Simulation summary

According to r²SCAN+U, MoO6ScSr2 (space group C2/m, No. 12) (remark: has imaginary modes) has a softest phonon mode frequency (negative if unstable) of -22 cm⁻¹ and an ω_max of 819 cm⁻¹.
According to DFT-r2SCAN, AgF6Sb (space group Ia-3, No. 206) (remark: has imaginary modes) has a softest phonon mode frequency (negative if unstable) of -17 cm⁻¹, an ω_max of 674 cm⁻¹ and a highest long-wavelength LO phonon frequency ω_LO of 674 cm⁻¹.
According to r²SCAN+U, O6Ti2V (space group P42/mnm, No. 136) (remark: has imaginary modes) has a softest phonon mode frequency (negative if unstable) of -159 cm⁻¹ and an ω_max of 818 cm⁻¹.
At the r²SCAN+U level, In2O7V2 (space group Cm, No. 8) (remark: has imaginary modes) shows a softest phonon mode frequency (negative if unstable) of -77 cm⁻¹, an ω_max of 827 cm⁻¹ and a highest long-wavelength LO phonon frequency ω_LO of 796 cm⁻¹.
According to DFT-r2SCAN, Ba4Bi3NaO12 (space group Im-3m, No. 229) (remark: has imaginary modes) has a softest phonon mode frequency (negative if unstable) of -106 cm⁻¹ and an ω_max of 688 cm⁻¹.
According to r²SCAN+U, CaNi2O4 (space group I41/amd, No. 141) (remark: has imaginary modes) has a softest phonon mode frequency (negative if unstable) of -65 cm⁻¹ and an ω_max of 675 cm⁻¹.
At the r²SCAN+rVV10 level, In2Mg3S6 (space group P3m1, No. 156) (remark: has imaginary modes) shows a softest phonon mode frequency (negative if unstable) of -50 cm⁻¹, an ω_max of 427 cm⁻¹ and a highest long-wavelength LO phonon frequency ω_LO of 427 cm⁻¹.
At the r²SCAN+rVV10 level, In2SnSe4 (space group C2/m) (remark: has imaginary modes) shows a softest phonon mode frequency (negative if unstable) of -23 cm⁻¹.
According to DFT-r2SCAN, Ag4BaS3 (space group Cmcm, No. 63) (remark: has imaginary modes) has a softest phonon mode frequency (negative if unstable) of -31 cm⁻¹, an ω_max of 295 cm⁻¹ and a highest long-wavelength LO phonon frequency ω_LO of 280 cm⁻¹.
At the DFT-r2SCAN level, AgF4K2 (space group Cmce, No. 64) (remark: has imaginary modes) shows a softest phonon mode frequency (negative if unstable) of -413 cm⁻¹.
According to DFT-r2SCAN, MgNb2O4 (space group Pbcm, No. 57) (remark: has imaginary modes) has a softest phonon mode frequency (negative if unstable) of -18 cm⁻¹ and an ω_max of 728 cm⁻¹.
According to DFT-r2SCAN, CaLaMgNbO6 (space group Cm) (remark: has imaginary modes) has a softest phonon mode frequency (negative if unstable) of -101 cm⁻¹ and an ω_max of 779 cm⁻¹.
At the DFT-r2SCAN level, barite-type CaSO4 (space group Pnma) (remark: has imaginary modes) shows a softest phonon mode frequency (negative if unstable) of -98 cm⁻¹, an ω_max of 1274 cm⁻¹ and a highest long-wavelength LO phonon frequency ω_LO of 1274 cm⁻¹.
According to r²SCAN+rVV10, Cd2K2SeTe2 (space group C2/m, No. 12) (remark: has imaginary modes) has a softest phonon mode frequency (negative if unstable) of -23 cm⁻¹, an ω_max of 240 cm⁻¹ and a highest long-wavelength LO phonon frequency ω_LO of 240 cm⁻¹.
At the DFT-r2SCAN level, O6TeY2 (space group P321, No. 150) (remark: has imaginary modes) shows a softest phonon mode frequency (negative if unstable) of -29 cm⁻¹ and an ω_max of 767 cm⁻¹.